Simulation summary

| Formula | Symmetry | Theory | Result |
|---|---|---|---|
| CeNpS3 | Pnma | r2SCAN | hole mass (along b) 44 m_e |
| BaGdZn3GaO7 | P63mc | r2SCAN | hole mass (in the ab plane) 1.8 m_e; hole mass (along c) 13 m_e |
| Pb2Cd3(SeO3)4I2 | P2/c, monoclinic | r2SCAN | hole mass (along b) 2.0 m_e; hole mass (at 3° from the normal to the bc plane) 6.1 m_e; hole mass (at 3° from c) 16 m_e |
| AgIrF5 | C2/c, monoclinic | r2SCAN | hole mass (at 3° from the normal to the bc plane) 3.1 m_e; hole mass (at 3° from c) 6.7 m_e |
| K2ZnBr4 (potassium tetrabromozincate) | P2_1/m, monoclinic | r2SCAN+rVV10 | hole mass (along b) 0.45 m_e; hole mass (at 5° from a) 7.1 m_e; hole mass (at 5° from the normal to the ab plane) 32 m_e |
| Cs2Rb5Au3O2 | I4/mmm, tetragonal | r2SCAN | hole mass (in the ab plane) 1.2 m_e |
| SmCoH6 | R-3m, rhombohedral | r2SCAN | hole mass (in the ab plane) 4.9 m_e; hole mass (along c) 5.1 m_e |
| Tl3(B12H12)Cl | R-3m | r2SCAN | hole mass (in the ab plane) 2.1 m_e; hole mass (along c) 1.8 m_e |
| Rb4CaBr6 | R-3c, rhombohedral | r2SCAN+rVV10 | hole mass (in the ab plane) 12 m_e; hole mass (along c) 19 m_e |
| CsRh(SeO4)2 | P-3 | r2SCAN | hole mass (in the ab plane) 15 m_e |
| Cs3Mg2Br5Cl2 | I4/mmm, tetragonal | r2SCAN+rVV10 | hole mass (in the ab plane) 3.0 m_e |
| Ba2OF2 | Ibam, orthorhombic | r2SCAN | hole mass (along c) 6.3 m_e; hole mass (along a) 22 m_e |
| TlH2Br3 | C2/c | r2SCAN+rVV10 | hole mass (at 4° from the normal to the ab plane) 1.9 m_e; hole mass (along b) 2.2 m_e; hole mass (at 4° from a) 4.7 m_e |
| Rb2SeBr4Cl2 | I4/mmm, tetragonal | r2SCAN+rVV10 | hole mass (in the ab plane) 0.83 m_e |
| C11H8O4 | P-1, triclinic | r2SCAN+rVV10 | hole mass (at 2° from a) 3.2 m_e; hole mass (at 19° from the normal to the ac plane) 6.1 m_e |
| C4H4N2S2 | P2_1/c, monoclinic | r2SCAN+rVV10 | hole mass (along b) 3.2 m_e; hole mass (at 4° from the normal to the ab plane) 13 m_e |
| C10H10N2O3 | P2_1, monoclinic | r2SCAN+rVV10 | hole mass (along a) 1.1 m_e; hole mass (along b) 43 m_e |
| CsYBe2Cl8 | R-3 | r2SCAN+rVV10 | hole mass (in the ab plane) 5.7 m_e |
| Li3Y2NpSe6 | C2/m | r2SCAN | hole mass (along b) 1.1 m_e; hole mass (at 2° from a) 1.2 m_e; hole mass (at 2° from the normal to the ab plane) 11 m_e |
| C8H10KNO6S | P-1, triclinic | r2SCAN+rVV10 | hole mass (along b) 12 m_e |
| DyMnO3 | P63cm | r2SCAN+U | hole mass (in the ab plane) 4.8 m_e; hole mass (along c) 18 m_e |
| Ca4ZrTi3Si4O20 | P-1, triclinic | r2SCAN | hole mass (at 5° from the normal to the bc plane) 2.0 m_e; hole mass (at 7° from b) 5.5 m_e; hole mass (at 5° from c) 33 m_e |
| Na2Er2O(BO3)2 | P21/c | r2SCAN | hole mass (along c) 3.9 m_e; hole mass (along b) 8.1 m_e; hole mass (normal to the bc plane) 15 m_e |
| Al5C3N | P6_3/mmc, hexagonal | r2SCAN | hole mass (in the ab plane) 1.4 m_e; hole mass (along c) 5.1 m_e |